Computed values

At the rMS-RPBEl level, the Ca-La-Cd compound CaLaCd (I4mm) shows a conventional cell volume (6 atoms) of 204.4 Å³.

According to r²SCAN, F1 Mo1 N1 (Pc) has a unit-cell volume (Z = 4) of 148.7 Å³.

According to r²SCAN, InAlNSb (Pmc21) has a conventional cell volume of 163.1 Å³ and a number of formula units Z of 2.

According to PET-OMat-S (machine-learned potential), C3 Si5 (P-43m) has a unit cell volume (Z = 1) of 101.6 Å³.

At the rVV10 level, As4Se4IBr3 (Cm) shows a cell volume V of 678.4 Å³, a number of formula units Z of 2 and a volume per atom of 28.27 Å³.

At the r²SCAN level, MgPd6Au2 (C2/m) shows a conventional cell volume of 280.4 Å³ and a number of atoms in the cell of 18.

At the PET-OMAD-S (machine-learned potential) level, Al2PAs (P-4m2) shows a conventional cell volume of 86.50 Å³, a number of atoms in the cell of 4 and a volume per atom of 21.62 Å³.

At the r²SCAN level, FeGa4 (Im-3m) shows a cell volume (10 atoms) of 170.3 Å³.

At the PET-OMAD-S (machine-learned potential) level, the Pt-Au compound PtAu (R-3m) shows a volume of the unit cell (hexagonal axes) of 95.48 Å³ and a number of formula units Z of 3.

According to LDA, the Pd-Cu-In compound PdCuIn2 (Fm-3m) has a unit cell volume of 261.3 Å³ and a number of atoms in the cell of 16.

At the r²SCAN level, the cobalt beryllium silicide CoBeSi (P4/nmm) shows a conventional cell volume of 65.76 Å³ and a number of atoms in the cell of 6.

At the PET-MAD-S 1.6+D3(BJ) (machine-learned potential) level, Cu2ZnSiSe2Te2 (Fmm2) shows a unit cell volume (32 atoms) of 747.9 Å³ and a volume per atom of 23.37 Å³.

At the GGA-PBE level, Ga2AlAs3 (Cm) shows a unit cell volume of 568.6 Å³, a number of atoms in the cell of 24 and a volume per atom of 23.69 Å³.

At the MACE-MPA-0 (machine-learned potential) level, lithium metagermanate (Cmc21) shows a unit cell volume (Z = 4) of 267.1 Å³.

According to PET-OMat-S (machine-learned potential), the Ag-Cu-Ni-Sn compound Ag3CuNi2Sn2 (Pm) has a unit cell volume (8 atoms) of 129.4 Å³ and a volume per atom of 16.17 Å³.

According to GGA-PBEsol, In2S3 (C2/m) has a unit cell volume (20 atoms) of 455.7 Å³.